r²SCAN predicts that Mn3Fe3Si2 (space group R3m) has a mean Mn on-site force constant of 180 N/m, a mean Fe on-site force constant of 169 N/m and a mean Si on-site force constant of 141 N/m. r²SCAN predicts that La2Cu2O5 (space group P42/m) has a mean La on-site force constant of 193 N/m, a mean Cu on-site force constant of 201 N/m and a mean O on-site force constant of 143 N/m. r2SCAN+rVV10 gives CuAuIn2Te4 (space group I-4) a mean Cu on-site force constant of 66 N/m, a mean Au on-site force constant of 50 N/m, a mean In on-site force constant of 110 N/m and a mean Te on-site force constant of 119 N/m. r²SCAN predicts that MgCd7O8 (space group P3m1) has a mean Mg on-site force constant of 184 N/m, a mean Cd on-site force constant of 148 N/m and a mean O on-site force constant of 160 N/m. r2SCAN+U predicts that Fe3TiO6 (space group P1) has a mean Fe on-site force constant of 209 N/m, a mean Ti on-site force constant of 326 N/m and a mean O on-site force constant of 193 N/m. r²SCAN predicts that Sc4SeS2 (space group R-3m) has a mean Sc on-site force constant of 107 N/m, a mean Se on-site force constant of 127 N/m and a mean S on-site force constant of 167 N/m. r2SCAN+rVV10 gives MgCdSn2As4 (space group I-4) a mean Mg on-site force constant of 95 N/m, a mean Cd on-site force constant of 88 N/m, a mean Sn on-site force constant of 166 N/m and a mean As on-site force constant of 143 N/m. r2SCAN+U predicts that Tutton's salt Cs2Mn(SO4)2·6H2O has a mean Cs on-site force constant of 33 N/m, a mean Mn on-site force constant of 154 N/m, a mean H on-site force constant of 258 N/m, a mean S on-site force constant of 1222 N/m and a mean O on-site force constant of 433 N/m.